Crystal  Symmetry  Theory  Result
Ca5Ge3  I4/mcm  r2SCAN meta-GGA  average on-site force constant of Ca 62 N/m; average on-site force constant of Ge 77 N/m
tetragonal BaNi2As2  I4/mmm  r2SCAN meta-GGA  average on-site force constant of Ba 57 N/m; average on-site force constant of Ni 101 N/m; average on-site force constant of As 133 N/m
CuNi2O8P2  P21/c  r2SCAN+U  average on-site force constant of Cu 202 N/m; average on-site force constant of Ni 195 N/m; average on-site force constant of P 982 N/m; average on-site force constant of O 349 N/m
Ba2Mg(BO3)2  R-3m  r2SCAN meta-GGA  average on-site force constant of Ba 124 N/m; average on-site force constant of Mg 141 N/m; average on-site force constant of B 596 N/m; average on-site force constant of O 287 N/m
GeNb2O6  Cc  r2SCAN meta-GGA  average on-site force constant of Ge 171 N/m; average on-site force constant of Nb 487 N/m; average on-site force constant of O 210 N/m
GaNbO6Sr2  I4/m  r2SCAN meta-GGA  average on-site force constant of Sr 102 N/m; average on-site force constant of Ga 261 N/m; average on-site force constant of Nb 503 N/m; average on-site force constant of O 193 N/m
CoMg14O16Zn  P4/mmm  r2SCAN+U  average on-site force constant of Mg 189 N/m; average on-site force constant of Zn 156 N/m; average on-site force constant of Co 200 N/m; average on-site force constant of O 194 N/m
Mg2Pd  Fd-3m  r2SCAN meta-GGA  average on-site force constant of Mg 74 N/m; average on-site force constant of Pd 78 N/m